Calculated properties

Within r²SCAN+U shifted to the HSE06 gap, Ba2CaFeV2F14 (C2/c) is found to have a static refractive index n(0) of 1.56, a high-frequency relative permittivity of 2.45, a real part of the complex refractive index at 589 nm of 1.59, a zero-frequency electronic birefringence Δn(0) of 0.007, a Δn at 589 nm of 0.013 and a lowest photon energy with direct absorption coefficient α_dir ≥ 1 μm⁻¹ of 2.47 eV.

Cs2TiNb6O18 (P-3m1) was studied in r²SCAN shifted to the HSE06 gap, where its static refractive index n(0) equals 2.12, its high-frequency relative permittivity equals 4.49, its real part of the complex refractive index at 589 nm equals 2.19, its zero-frequency electronic birefringence Δn(0) equals 0.004, its Δn at 589 nm equals 0.014 and its Abbe number (νd) equals 21.

Within r²SCAN+rVV10 shifted to the HSE06 gap, C4H8N4 (P21/c) is found to have a static refractive index n(0) of 1.66, a high-frequency relative permittivity of 2.75, a real part of the complex refractive index at 589 nm of 1.68, a zero-frequency electronic birefringence Δn(0) of 0.150, a Δn at 589 nm of 0.160 and an Abbe number (νd) of 47.

Ba2PdBr6 (P21/c) was studied in r²SCAN+rVV10 shifted to the HSE06 gap, where its static refractive index n(0) equals 2.01, its high-frequency relative permittivity equals 4.05, its real part of the complex refractive index at 589 nm equals 2.16, its zero-frequency electronic birefringence Δn(0) equals 0.174, its Δn at 589 nm equals 0.290 and its lowest photon energy with direct absorption coefficient α_dir ≥ 1 μm⁻¹ equals 2.36 eV.

Within r²SCAN shifted to the HSE06 gap, FeSb4 (C2221) is found to have a static refractive index n(0) of 5.25, a high-frequency relative permittivity of 27.6, a real part of the complex refractive index at 589 nm of 5.23, a zero-frequency electronic birefringence Δn(0) of 0.098, a Δn at 589 nm of 0.186 and a lowest photon energy with direct absorption coefficient α_dir ≥ 1 μm⁻¹ of 0.97 eV.

Within r²SCAN shifted to the HSE06 gap with spin–orbit coupling, Pa(SO4)2I (P-3m1) is found to have a static refractive index n(0) of 2.15, a high-frequency relative permittivity of 4.62, a zero-frequency electronic birefringence Δn(0) of 0.654, a Δn at 589 nm of 0.119, a lowest photon energy with direct absorption coefficient α_dir ≥ 1 μm⁻¹ of 1.45 eV and a calculated absorption onset relative to the band gap of 0.05 eV.

Within r²SCAN shifted to the HSE06 gap, RbBe2P3O10 (C2/c) is found to have a static refractive index n(0) of 1.53, a high-frequency relative permittivity of 2.33, a real part of the complex refractive index at 589 nm of 1.54, a zero-frequency electronic birefringence Δn(0) of 0.006, a Δn at 589 nm of 0.007 and an Abbe number (νd) of 92.

Pb3In2Cl8 (C2/m) was studied in r²SCAN+rVV10 shifted to the HSE06 gap, where its static refractive index n(0) equals 2.03, its high-frequency relative permittivity equals 4.13, its real part of the complex refractive index at 589 nm equals 2.14, its zero-frequency electronic birefringence Δn(0) equals 0.014, its Δn at 589 nm equals 0.033 and its Abbe number (νd) equals 12.

Within r²SCAN+U shifted to the HSE06 gap, CsV3[BP2O8(OH)2]2·2H2O (C2/m) is found to have a static refractive index n(0) of 1.66, a high-frequency relative permittivity of 2.75, a real part of the complex refractive index at 589 nm of 1.68, a zero-frequency electronic birefringence Δn(0) of 0.036, a Δn at 589 nm of 0.042 and an Abbe number (νd) of 40.

CaCoP2O7 (P-1) was studied in r²SCAN+U shifted to the HSE06 gap, where its static refractive index n(0) equals 1.69, its high-frequency relative permittivity equals 2.85, its real part of the complex refractive index at 589 nm equals 1.70, its zero-frequency electronic birefringence Δn(0) equals 0.021, its Δn at 589 nm equals 0.023 and its Abbe number (νd) equals 68.

Within r²SCAN+rVV10 shifted to the HSE06 gap, ordered NBr0.5Cl0.5 (C2/c) is found to have a static refractive index n(0) of 1.85, a high-frequency relative permittivity of 3.41, a real part of the complex refractive index at 589 nm of 1.93, a zero-frequency electronic birefringence Δn(0) of 0.709, a Δn at 589 nm of 0.838 and an Abbe number (νd) of 14.

FrBi2Cl7 (Cmmm) was studied in r²SCAN shifted to the HSE06 gap with spin–orbit coupling, where its static refractive index n(0) equals 2.21, its high-frequency relative permittivity equals 4.87, its real part of the complex refractive index at 589 nm equals 2.68, its zero-frequency electronic birefringence Δn(0) equals 0.169, its Δn at 589 nm equals 0.769 and its lowest photon energy with direct absorption coefficient α_dir ≥ 1 μm⁻¹ equals 2.09 eV.

Ba2RhF8 (C2/m) was studied in r²SCAN shifted to the HSE06 gap, where its static refractive index n(0) equals 1.57, its high-frequency relative permittivity equals 2.48, its real part of the complex refractive index at 589 nm equals 1.60, its zero-frequency electronic birefringence Δn(0) equals 0.081, its Δn at 589 nm equals 0.099 and its lowest photon energy with direct absorption coefficient α_dir ≥ 1 μm⁻¹ equals 2.37 eV.

LiHg2Br5 (P1) was studied in r²SCAN+rVV10 shifted to the HSE06 gap, where its static refractive index n(0) equals 2.06, its high-frequency relative permittivity equals 4.23, its real part of the complex refractive index at 589 nm equals 2.15, its zero-frequency electronic birefringence Δn(0) equals 0.342, its Δn at 589 nm equals 0.398 and its Abbe number (νd) equals 14.

Within r²SCAN+rVV10 shifted to the HSE06 gap, K2GaAlTe4 (I-4) is found to have a static refractive index n(0) of 2.45, a high-frequency relative permittivity of 6.02, a real part of the complex refractive index at 589 nm of 2.71, a zero-frequency electronic birefringence Δn(0) of 0.183, a Δn at 589 nm of 0.173 and a lowest photon energy with direct absorption coefficient α_dir ≥ 1 μm⁻¹ of 2.69 eV.

Within r²SCAN+U shifted to the HSE06 gap, FeAlW2O8 (P-1) is found to have a static refractive index n(0) of 2.56, a high-frequency relative permittivity of 6.54, a real part of the complex refractive index at 589 nm of 2.25, a zero-frequency electronic birefringence Δn(0) of 0.215, a Δn at 589 nm of 0.491 and a lowest photon energy with direct absorption coefficient α_dir ≥ 1 μm⁻¹ of 1.20 eV.